Calculated properties

compound  functional  remark  300 K min. thermal conductivity (Cahill-Pohl) [W m-1 K-1]  Cahill–Pohl κ_min in the high-temperature limit [W m-1 K-1]  P-wave velocity VP [km s⁻¹]  transverse sound velocity [km s⁻¹]
amorphous Al2O3/P2O5-doped SiO2 (10.7 mol% Al2O3 and 8.3 mol% P2O5)  r2SCAN+rVV10  a learned potential made the glass  1.0  1.2  5.82  3.44
amorphous Ti52La36Al12 oxide  r2SCAN+rVV10  a learned potential made the glass  0.96  1.1  5.35  2.75
amorphous La74Al15Zr6Hf5 oxide  r2SCAN+rVV10  a learned potential made the glass  0.75  0.82  4.63  2.29
a-Ga9Se91  r2SCAN+rVV10  a learned potential made the glass; its conductivities tend to be high  0.24  0.25  2.08  1.10
a-Hf0.54Si0.39Al0.07OxNy (N/(N+O) = 0.5)  r2SCAN+rVV10  a learned potential made the glass  1.0  1.2  5.32  2.87
amorphous Sb28Se52S20  r2SCAN+rVV10  a learned potential made the glass; its conductivities tend to be high  0.28  0.29  2.35  1.25
amorphous Si40Y32Al28 oxynitride with 13% N  r2SCAN+rVV10  a learned potential made the glass  1.1  1.4  6.44  3.44
amorphous In56Zn44 oxide  r2SCAN+rVV10  a learned potential made the glass  0.89  0.99  4.98  2.43
amorphous Ga39Sn34Zn27 oxide  r2SCAN+rVV10  a learned potential made the glass  1.0  1.2  5.42  2.81
a-(SiO2)0.431(PbO)0.569  r2SCAN+rVV10  a learned potential made the glass  0.48  0.50  2.83  1.53
a-As8Ge44Se31Te17  r2SCAN+rVV10  a learned potential made the glass; its conductivities tend to be high  0.34  0.35  2.73  1.52
a-In0.76Zn0.24O1.38  r2SCAN+rVV10  a learned potential made the glass  0.89  0.99  4.97  2.48
a-HfO2-ZrO2-Al2O3-La2O3 (28.9 mol% ZrO2, 8.3 mol% Al2O3 and 2.8 mol% La2O3, balance HfO2)  r2SCAN+rVV10  a learned potential made the glass  0.98  1.1  5.25  2.70
a-Ge14Se40Te46  r2SCAN+rVV10  a learned potential made the glass; its conductivities tend to be high  0.23  0.24  2.12  1.13
a-As22Ge40Se38  r2SCAN+rVV10  a learned potential made the glass; its conductivities tend to be high  0.39  0.40  2.98  1.65
a-As42Sb6Se52  r2SCAN+rVV10  a learned potential made the glass; its conductivities tend to be high  0.26  0.27  2.19  1.17